crystal; symmetry; system; method; result
MgScCu; Cmcm; on the lattice of MgScPt; mBEEF; density of states within about 0.2 eV of the Fermi energy 0.678 states/eV per atom
Tl2CeBiSe4; P2/m; -; r2SCAN+rVV10; "energy above the hull (EAH) 4 meV atom⁻¹; E_coh 3.84 eV atom⁻¹; ρ 7.36 g/cm³"